First-principles data

Task: estimate the r²SCAN+rVV10 result for Mn2As2Se5 (P6_3/mmc).
Answer: magnetic moment 0.00 μB per formula unit

Task: estimate the HSE06 result for Th2CN4 (P-3m1).
Answer: M_tot per f.u. 0.00 Bohr magnetons